compound; functional; energy of antiparallel relative to parallel spins with identical cell and atomic positions [meV per magnetic atom]; shift in FM stabilisation energy relative to antiparallel order for each 1% of volume expansion [meV per magnetic atom]; FM/AFM ratio of local magnetic moment magnitudes; relative volume excess of the ferromagnetic state over the antiparallel spin state [%]
orthorhombic MnCoSi; r²SCAN; 83.7; -2.80; 0.99; -1.53